DFT results

We ran r2SCAN+U on Cr(PO4)F in P-1 and found that its effective density of valence states at 300 K is 3.2e+20 per cm³, its distance to the next valence band of its spin is 0.05 eV and its distance to the valence top of the other spin is 0.48 eV.